Computed values

Crystal & Symmetry & Case & Method & Remark & Result \\
\hline
KTlSe$_3$ & Cmc2$_1$ & - & r²SCAN+rVV10 shifted to the HSE06 gap & - & refractive index n along [100] at λ = 589 nm 3.97; index of refraction along b at a wavelength of 589 nm 2.90; index of refraction for c-polarized light (589 nm) 3.40 \\
NaGaSeS & Cc & - & r²SCAN+rVV10 & - & magnitude of the Ga quadrupole coupling constant 17.1 MHz; position of the highest-frequency peak in the gallium NQR spectrum 8.62 MHz; V$_{zz}$(Se) -20.9 ×10²¹ V/m²; EFG asymmetry parameter η at the Se site 0.97; V$_{zz}$(S) -9.36 ×10²¹ V/m²; EFG asymmetry parameter η at the S site 1 \\
Fm-3m Fe3Si(110) on Fm-3m Al(110) & - & - & r²SCAN+rVV10 & - & work of separation 3.14 J/m²; minimum distance across the interface d$_{min}$ 2.42 Å; interfacial contact potential 0.609 eV \\
In$_2$Al$_2$SbAs$_3$ & P$\bar{4}$m2 & +1.5% strain applied along the [001] axis & HSE06 & - & calculated minimum vertical band gap 0.947 eV; strain energy E$_s$ 1.133 meV per atom; uniaxial normal stress (compression negative) 0.909 GPa \\
CaMg$_2$MoN$_4$ & Pmn2$_1$ & - & r²SCAN shifted to the HSE06 gap & - & refractive index n along [100] at λ = 589 nm 2.39; index of refraction along b at a wavelength of 589 nm 2.37; index of refraction for c-polarized light (589 nm) 2.38 \\
InGaZnO4 & P2/m & Li on Zn's site next to Mg on Zn's site, an ordered alloy & r2SCAN & - & complex binding energy ($\mathrm{Li_{Zn}}^{-}$ + $\mathrm{Mg_{Zn}}^{0}$ ⇌ ($\mathrm{Li_{Zn}}$-$\mathrm{Mg_{Zn}}$)$^{-}$, energy cost of separating the pair) 0.03 eV \\
MnFe$_3$(PO$_4$)$_4$ & Pmn2$_1$ & - & r²SCAN+U & - & μ$_{0M}$ 0.042 T \\
glassy titanium niobium lead lanthanum oxide (Nb/(Ti+Nb+Pb+La) = 0.22, Pb/(Ti+Nb+Pb+La) = 0.22, La/(Ti+Nb+Pb+La) = 0.18) & - & - & r2SCAN & a learned potential made the glass & static relative permittivity ε$_r$ 25.190 \\